Simulation summary

ZrCu5 on In2AsP(110); r²SCAN; interface energy E_int 0.44 J/m²
IrO2 contact to InAs(100); r²SCAN; interface energy E_int -1.24 J/m²
NbIr3 on Ge(111); r²SCAN; interface energy E_int 1.46 J/m²
GdB6 contact to Ge(100); r²SCAN; interface energy E_int 0.82 J/m²